Simulation summary

Calculations on Ag2PO4 (Fddd) with DFT-r2SCAN yield a log moment slope with log volume of 0.01 and a hydrostatic bulk modulus of 74.9 GPa.

Calculations on CdZn3Se4 (P-43m, cubic) with DFT-r2SCAN yield a field gradient's asymmetry (Se) of 0.00.

With band alignment in G0W0 (on r2SCAN's bands), we obtain for a (0001) slab of BiAlTeO6 (P312, trigonal) a surface ionisation energy by G0W0 at the most stable face of 6.33 eV and a surface electron affinity by G0W0 of 1.74 eV.

Calculations on CrTi3Se6S2 (P-3m1) with r2SCAN+rVV10 yield a shear modulus of 26 GPa and a Young's modulus of 65 GPa.

Calculations on langbeinite K2Mg2(SO4)3 with DFT-HSE06 yield a calculated band gap of 7.60 eV.

Calculations on ZrMoC2 (R-3m) with DFT-r2SCAN yield an interband ε2 (0.5 eV) of 13, an interband ε2 (0.75 eV) of 33, an interband ε2 (1 eV) of 44, an interband ε2 (1.25 eV) of 38, an interband ε2 (1.5 eV) of 30 and an interband ε2 (2 eV) of 16.

Calculations on YCuP2 (I-4m2, tetragonal) with SevenNet-0 (machine-learned potential) (remark: without LO-TO splitting) yield a highest zone-center phonon of 395 cm-1.

With PBEsol+DMFT, we obtain for LaTi2Ga2 (I4/mmm, tetragonal) a largest lasting moment of a d shell in the paramagnet of 0.544 μB, a largest instantaneous moment of a d shell of 1.714 μB and a mass enhancement of the quasiparticles of 1.434.

With DFT-r2SCAN, we obtain for AcTiTaO6 (C2, monoclinic) a hole mass (at 3° from [10−1]) of 2.5 m_e, a hole mass (at 22° from the normal to the ab plane) of 4.0 m_e and a hole mass (along b) of 4.5 m_e.

Calculations on CaTaO2N (P21/c, monoclinic) with DFT-r2SCAN yield a field gradient Vzz (Ca) of 1.59 ×10²¹ V/m², a field gradient's asymmetry (Ca) of 0.88, a quadrupole coupling size (Ca) of 1.57 MHz, a highest NQR line (Ca) of 0.308 MHz, a field gradient Vzz (N) of -3.20 ×10²¹ V/m² and a field gradient's asymmetry (N) of 0.41.

Calculations on LiAgCoCl6 (C2/c, monoclinic) with r2SCAN+U yield a formation energy of -0.90 eV/atom.

Calculations on 121Sb Mössbauer spectroscopy of SbBO3 (Cc, monoclinic) with r2SCAN+rVV10 yield an isomer shift against InSb (Sb) of -5.43 mm/s, a quadrupole coupling (Sb) of 13.66 mm/s, a field gradient Vzz (Sb) of -31.2 ×10²¹ V/m² and a field gradient's asymmetry (Sb) of 0.07.